DFT results

rhombohedral Co1 Ni3(10$\bar{1}$4) surface (R$\bar{3}$m), Co1 Ni3 termination above Co1 Ni3 by DFT-r2SCAN -> surface energy 2.2 J/m²